r²SCAN+rVV10 gives a-Sb-Te-Si-Se (28 at.% Te, 8 at.% Si and 5 at.% Se, balance Sb) (remark: a learned potential made the glass) a density of 5.682 g cm⁻³, a Young's modulus (Y) of 25.706 GPa, a CN_avg of 2.880, an average bond length d_avg of 2.816 Å and a formation energy E_f of 0.051 eV atom⁻¹. r2SCAN meta-GGA predicts that rock-salt PbTe has a density of 7.96 g cm⁻³, a formation energy with respect to competing phases of -297 meV/atom and a cohesive energy Ec of 3.05 eV atom⁻¹. When PbTe (Fm-3m) is measured, the density is 8.16 g/cm³ (300 K) and the cohesive energy is 465 kJ/mol (heats of formation).